Calculated properties

* Fe7CoNi6 in P4/mmm: DFT (PBEsol) unit cell volume (Z = 1) 150.1 Å³